Simulation summary

Crystal	Symmetry	Method	Remark	Result
NaGa(NH2)4	P21/c	r2SCAN and r2SCAN+rVV10	has imaginary modes	electronic permittivity 2.55; refractive index 1.60; birefringence 0.032; reflectance below the gap 0.053; electronic polarisability 10.9 Å³ per formula unit; highest polar longitudinal frequency 3555 cm-1
SrLaAuTeSe₂	Cmcm	r2SCAN and r2SCAN+rVV10	-	electronic permittivity 7.27; ionic permittivity 8.26; refractive index 2.70; birefringence 0.230; reflectance below the gap 0.211; electronic polarisability 28.4 Å³ per formula unit
Al₂CS	P-4m2	DFT (r2SCAN)	-	electronic permittivity 6.27; ionic permittivity 3.66; refractive index 2.50; birefringence 0.052; reflectance below the gap 0.184; electronic polarisability 9.25 Å³ per formula unit
Pb₂YSbO₆	C2/c	hybrid DFT (HSE06)	-	electronic permittivity 4.85; refractive index 2.20; birefringence 0.021; reflectance below the gap 0.141; electronic polarisability 19.4 Å³ per formula unit
ZrSe₂	P2₁/m	hybrid DFT (HSE06)	-	electronic permittivity 10.5; refractive index 3.24; birefringence 0.370; reflectance below the gap 0.279; electronic polarisability 12.9 Å³ per formula unit
ErCrTeO6	P-31c	hybrid DFT (HSE06)	-	electronic permittivity 3.82; refractive index 1.95; birefringence 0.158; reflectance below the gap 0.104; electronic polarisability 12.5 Å³ per formula unit
Bi₂O₂(SeO₄)	Ccce	hybrid DFT (HSE06)	-	electronic permittivity 4.82; refractive index 2.20; birefringence 0.050; reflectance below the gap 0.140; electronic polarisability 16.8 Å³ per formula unit
chalcopyrite-type CuPN₂	-	DFT (r2SCAN)	-	electronic permittivity 6.07; ionic permittivity 4.23; refractive index 2.46; birefringence 0.029; reflectance below the gap 0.179; electronic polarisability 5.74 Å³ per formula unit